Computed values

- Na6Sr3P4S16 in R3m: DFT (r2SCAN) mean net atomic charge of Na from Bader analysis 0.87 e, mean net atomic charge of Sr from Bader analysis 1.56 e, mean net atomic charge of P from Bader analysis 1.52 e, mean net atomic charge of S from Bader analysis -1.00 e
- CaYAsSe in R3m: r²SCAN+rVV10 mean net atomic charge of Ca from Bader analysis 1.46 e, mean net atomic charge of Y from Bader analysis 1.88 e, mean net atomic charge of As from Bader analysis -1.87 e, mean net atomic charge of Se from Bader analysis -1.47 e
- Ba2AuIn3Ga4 in P-4m2: DFT (r2SCAN) mean net atomic charge of Ba from Bader analysis 1.25 e, mean net atomic charge of Au from Bader analysis -0.95 e, mean net atomic charge of In from Bader analysis -0.18 e, mean net atomic charge of Ga from Bader analysis -0.25 e
- ZrCu2Zn3 in P63/mmc: DFT (r2SCAN) mean net atomic charge of Zr from Bader analysis 1.57 e, mean net atomic charge of Cu from Bader analysis -0.64 e, mean net atomic charge of Zn from Bader analysis -0.10 e
- Tl3InBr4 in I4/mmm: r²SCAN+rVV10 mean net atomic charge of Tl from Bader analysis 0.67 e, mean net atomic charge of In from Bader analysis 0.72 e, mean net atomic charge of Br from Bader analysis -0.68 e
- Li3YSc2Se6 in C2/m: DFT (r2SCAN) mean net atomic charge of Li from Bader analysis 0.91 e, mean net atomic charge of Y from Bader analysis 1.95 e, mean net atomic charge of Sc from Bader analysis 1.82 e, mean net atomic charge of Se from Bader analysis -1.39 e
- Ac2Rh2I in P-6m2: r²SCAN+rVV10 mean net atomic charge of Ac from Bader analysis 1.59 e, mean net atomic charge of Rh from Bader analysis -1.16 e, mean net atomic charge of I from Bader analysis -0.87 e
- Na2MoO4 in Fddd: DFT (r2SCAN) mean net atomic charge of Na from Bader analysis 0.90 e, mean net atomic charge of Mo from Bader analysis 2.67 e, mean net atomic charge of O from Bader analysis -1.12 e
- V3C2As in P63/mmc: DFT (r2SCAN) mean net atomic charge of V from Bader analysis 1.43 e, mean net atomic charge of C from Bader analysis -1.70 e, mean net atomic charge of As from Bader analysis -0.89 e
- Sc2Fe3Ge in P63/mmc: DFT (r2SCAN) mean net atomic charge of Sc from Bader analysis 1.45 e, mean net atomic charge of Fe from Bader analysis -0.59 e, mean net atomic charge of Ge from Bader analysis -1.15 e
- NbMoCo in Fddd: DFT (r2SCAN) mean net atomic charge of Nb from Bader analysis 0.81 e, mean net atomic charge of Mo from Bader analysis 0.16 e, mean net atomic charge of Co from Bader analysis -0.97 e
- Al2AmBr8 in P2/c: r²SCAN+rVV10 mean net atomic charge of Al from Bader analysis 2.36 e, mean net atomic charge of Am from Bader analysis 1.51 e, mean net atomic charge of Br from Bader analysis -0.78 e
- TlFe2S3 in P21/m: DFT (r2SCAN) mean net atomic charge of Tl from Bader analysis 0.70 e, mean net atomic charge of Fe from Bader analysis 0.99 e, mean net atomic charge of S from Bader analysis -0.90 e
- MnCo3As4 in P2/m: DFT (r2SCAN) mean net atomic charge of Mn from Bader analysis 0.88 e, mean net atomic charge of Co from Bader analysis 0.23 e, mean net atomic charge of As from Bader analysis -0.39 e
- Nd2MgPtO6 in P21/c: DFT (r2SCAN) mean net atomic charge of Nd from Bader analysis 2.21 e, mean net atomic charge of Mg from Bader analysis 1.76 e, mean net atomic charge of Pt from Bader analysis 1.54 e, mean net atomic charge of O from Bader analysis -1.29 e
- Cs2Li3GaS4 in Ibam: DFT (r2SCAN) mean net atomic charge of Cs from Bader analysis 0.81 e, mean net atomic charge of Li from Bader analysis 0.88 e, mean net atomic charge of Ga from Bader analysis 1.26 e, mean net atomic charge of S from Bader analysis -1.38 e